First-principles data

Compound & Space group & Case & Theory & Seebeck coefficient with 10²¹ electrons per cm³ at 600 K, with scattering in proportion to the density of states [μV/K] & Seebeck coefficient with 10²¹ holes per cm³ at 600 K, with scattering in proportion to the density of states [μV/K] \\
\hline
beta-platinic oxide & Pnnm, orthorhombic & temperature: 600, doping: 21 & scattering in proportion to the density of states in r2SCAN & -238 & 159 \\
wurtzite cuprous hydride & - & - & Boltzmann transport with scattering in proportion to the density of states (r2SCAN's bands fitted to HSE06's, with spin-orbit coupling) & -36 & 56 \\